At the HSE06 hybrid DFT level, AgScO2 [P63/mmc] shows a volume of the conventional unit cell of 110.8 Å³, a number of formula units Z of 2 and a volume per atom of 13.85 Å³. According to r2SCAN0, ScRh3 [Pm-3m] has a volume of the conventional unit cell (Z = 1) of 57.84 Å³. At the r2SCAN meta-GGA level, In2SnGeGa2Se6 [Amm2] shows a volume of the conventional unit cell of 572.6 Å³ and a number of formula units Z of 2. According to r2SCAN+SOC, Si$_{10}$GeC [No. 8] has a volume of the conventional unit cell (Z = 2) of 443.9 Å³. At the PET-OMAD-S (machine-learned potential) level, SiGe$_3$ [No. 156] shows a volume of the conventional unit cell (4 atoms) of 87.82 Å³. According to HSE06 hybrid DFT, K2TeBr4 [I4/mmm] has a volume of the conventional unit cell (Z = 2) of 527.6 Å³. According to r2SCAN meta-GGA, Zn$_2$P$_2$O$_7$ [No. 15] has a volume of the conventional unit cell of 488.0 Å³ and a number of atoms in the cell of 44. According to WC, SrCa$_2$Ga$_3$ [No. 123] has a volume of the conventional unit cell (6 atoms) of 151.0 Å³ and a volume per atom of 25.17 Å³. At the r2SCAN meta-GGA level, K$_2$Sc$_2$NpO$_6$ [No. 12] shows a volume of the conventional unit cell of 353.5 Å³ and a number of formula units Z of 2. According to r2SCAN meta-GGA, SrPtO3 [Pbca] has a volume of the conventional unit cell of 558.8 Å³, a number of atoms in the cell of 40 and a volume per atom of 13.97 Å³. At the SevenNet-0 (machine-learned potential) level, Mg$_2$BiSbO$_6$ [No. 148] shows a volume of the conventional unit cell (hexagonal axes) of 389.9 Å³ and a number of formula units Z of 3. According to vdW-DF-cx, Ba3NP [Pm-3m] has a volume of the conventional unit cell (Z = 1) of 151.0 Å³.